Computed values

With HSE06+SOC, we obtain for conduction electrons in AgIn5Te8 (No. 111) a Seebeck coefficient at 300 K (doping 1e+18 per cm³) of -237 μV/K, a Seebeck coefficient at 300 K (doping 1e+19 per cm³) of -110 μV/K and a Seebeck coefficient at 300 K (doping 1e+20 per cm³) of -58 μV/K. With r2SCAN meta-GGA, we obtain for Rb3KI4 (Cmmm) (-3% biaxial strain in the (001) plane) a lowest optical phonon at the zone centre (negative if imaginary) of 19.74 cm⁻¹, a mean electronic relative permittivity of 2.716 and a long-wavelength refractive index (mean over directions) of 1.648. With r2SCAN meta-GGA, we obtain for CaAlB3O7 (Cmme) a gap slope with pressure of 14.4 meV/GPa, a calculated gap slope with log volume of -2.83 eV, a calculated least direct gap slope with log volume of -2.83 eV and a hydrostatic bulk modulus of 196 GPa. Calculations on RhO2 (P42/mnm) with r2SCAN meta-GGA yield a net moment of 0.24 μB per atom.